DFT results

Hf$_{2}$SnC MAX phase (space group P6$_{3}$/mmc, #194) / r2SCAN, harmonic / ω$_{max}$ (r2SCAN): 606 1/cm / minimum r2SCAN phonon frequency at cell-doubling zone-boundary points (negative if imaginary): 33 1/cm / ω$_{upper}$/ω$_{lower}$ of the lowest phonon gap (r2SCAN, 1 for no gap): 2.517
Co$_{2}$Al$_{9}$ (space group P2$_{1}$/c, #14) / r2SCAN, harmonic / ω$_{max}$ (r2SCAN): 456 1/cm / minimum r2SCAN phonon frequency at cell-doubling zone-boundary points (negative if imaginary): 78 1/cm / r2SCAN ratio of the top to the bottom of the first phonon gap (1 if gapless): 1.05 / C$_{V}$ per unit volume at 298 K (r²SCAN, harmonic): 2.466 MJ/(m³·K)